Calculated properties

Crystal, Symmetry, Theory, Volume of the conventional unit cell [Å³], Number of formula units Z
Pb3 S2 Se1, P-3m1, LDA, 155.3, 1